Simulation summary

r²SCAN gives intermetallic PtAl5 (I4/mcm) a total magnetic moment of 0.00 μB per formula unit. r²SCAN gives magnesium titanium nitride (MgTi3N4) (Cmmm) a total magnetic moment per formula unit of 0.00 μB. vdW-DF2 predicts that gadolinium silicide (Gd5Si3) (P63/mcm) has a total spin moment per formula unit of 36.09 μB. r2SCAN+rVV10 gives WBS (P-3m1) a total spin moment per formula unit of 0.00 μB. PBEsol predicts that intermetallic Fe5Ni6Cu (Cmmm) has a total spin moment of 16.49 μB/formula unit. r2SCAN+U predicts that strontium manganese technetium oxide (Sr2MnTcO6) (I4/mmm) has a total magnetization of 2.02 μB per formula unit. PBE predicts that lithium molybdenum fluoride (LiMoF4) (P-1) has a total magnetic moment per formula unit of 0.00 μB. r2SCAN+rVV10 gives ReTeCl (P-1) a magnetic moment of 0.00 μB/formula unit.